compound & symmetry & functional & result \\
\hline
Al0.0625Ga0.9375As0.625P0.375/GaAs on GaAs(001) & - & HSE06+SOC & conduction band offset (GaAs relative to Al$_{0.0625}$Ga$_{0.9375}$As$_{0.625}$P$_{0.375}$) -0.222 eV; valence band offset (Al$_{0.0625}$Ga$_{0.9375}$As$_{0.625}$P$_{0.375}$ relative to GaAs) -0.143 eV; calculated band gap of Al$_{0.0625}$Ga$_{0.9375}$As$_{0.625}$P$_{0.375}$ 1.669 eV; calculated band gap of GaAs 1.304 eV \\
FeBrCl & Cmc2$_1$, no. 36 & r2SCAN+U+rVV10 & in-plane m$_e$* 1.4 mₑ; electron DOS effective mass 3.7 mₑ; effective density of states in the conduction band at 300 K 1.8e+20 cm⁻³; spacing of the two lowest conduction bands in the spin channel of the CBM 0.88 eV; hole effective mass m$_p$* 5.1 mₑ; in-plane hole effective mass m*$_h$,∥ 3.4 mₑ \\
Ca$_6$N$_3$ClF$_2$ & P-3m1, no. 164 & r2SCAN meta-GGA & magnetic moment 0.0 μ_B/atom \\
NaMgFe(SO$_4$)$_3$ & R-3, no. 148 & r2SCAN+U & mean Bader charge on sodium atoms 0.91 e; mean Bader charge on magnesium atoms 1.80 e; mean Bader charge on iron atoms 2.09 e; mean Bader charge on sulfur atoms 4.15 e; mean Bader charge on oxygen atoms -1.44 e \\